Computed values

TaV2W3 (Amm2) | r²SCAN+SOC | cell volume V (12 atoms) 184.2 Å³
Ta2TiN3 (P63/mmc) | DFT-PBEsol | cell volume (12 atoms) 123.5 Å³
Co3Cu (I4/mmm) | MEAM (force field) | unit cell volume (8 atoms) 91.37 Å³ | volume per atom 11.42 Å³
CaLuAgTe3 (Imm2) | DFT-r2SCAN | unit cell volume 359.3 Å³ | number of atoms in the cell 12
CuMgOF2 (P1) | DFT-r2SCAN | volume of the conventional unit cell 860.8 Å³ | number of formula units Z 16
Ga4P3Sb (Amm2, No. 38) | DFT-HSE06 | unit-cell volume 357.3 Å³ | number of formula units Z 2
CsAuI2 (I41/amd) | DFT-r2SCAN | volume of the unit cell (16 atoms) 767.0 Å³ | volume per atom 47.94 Å³
chalcopyrite InCuS2 | WC | unit cell volume 333.6 Å³ | number of atoms in the cell 16
BiZr5 (Cmmm, No. 65) | DFT-PBEsol | unit cell volume (Z = 2) 268.8 Å³
CuPt2Nb (P4/mmm, No. 123) | DFT-PBEsol | unit cell volume (4 atoms) 58.94 Å³ | volume per atom 14.74 Å³
perovskite CrNdO3 | r²SCAN+U+rVV10 | cell volume 228.8 Å³ | number of formula units Z 4 | volume per atom 11.44 Å³
1T-TiTe2 (P-3m1) | r²SCAN+D4 | unit cell volume (Z = 1) 83.07 Å³
ZrN (P-62m, No. 189) | DFT (LDA) | conventional cell volume 76.12 Å³ | number of formula units Z 3
Ti3Fe4Si (Im-3m, No. 229) | DFT-r2SCAN | unit cell volume 191.5 Å³ | number of atoms in the cell 16 | volume per atom 11.97 Å³
Ta2N (P-31m, No. 162) | DFT-HSE06 | unit cell volume (Z = 3) 118.8 Å³ | volume per atom 13.19 Å³
PbSi2 (P3m1) | PET-OMat-S (machine-learned potential) | volume of the conventional unit cell 162.3 Å³ | number of formula units Z 2